r2SCAN+U run on Lu16Cu15CrO48 (P1, #1) finished: cell volume V = 865.6 Å³, number of atoms in the cell = 80, volume per atom = 10.82 Å³
PBEsol run on CaCoRh4P2 (Immm, #71) finished: unit cell volume (16 atoms) = 230.2 Å³
r2SCAN+rVV10 run on C10H10Cu2O12 (P21/c, #14) finished: unit-cell volume (Z = 2) = 658.9 Å³, volume per atom = 9.690 Å³
revTPSS run on δ′-LiAl3 (Pm-3m) finished: unit cell volume (Z = 1) = 63.90 Å³, volume per atom = 15.98 Å³
PET-OMat-S (machine-learned potential) run on In2Cu2Sn3 (I4/mmm) finished: conventional cell volume = 313.6 Å³, number of formula units Z = 2
HSE06 run on CaNi4S4O4 (C2/m, #12) finished: conventional cell volume = 354.6 Å³, number of atoms in the cell = 26, volume per atom = 13.64 Å³
PET-OMat-S (machine-learned potential) run on In7AlN4P4 (P3m1, #156) finished: volume of the conventional unit cell = 324.6 Å³, number of atoms in the cell = 16, volume per atom = 20.29 Å³
r2SCAN+rVV10 run on SnIrTeSe6 (P-31c, #163) finished: unit cell volume = 448.0 Å³, number of atoms in the cell = 18